1. monoclinic Cm(HF)(BF₄)₂F (P2₁/m, No. 11): r2SCAN energy above hull 0.0 meV/atom, cohesive energy 5.17 eV/atom, density 4.54 g/cm³, net moment 0.00 μB per formula unit, formation energy with spin-orbit coupling -3.210 eV/atom